Computed values

Q: What does HISS give for Mo1 N2 Ti1 (P6$_3$/mmc, no. 194)?
A: The computed band gap by HISS is 0.00 eV.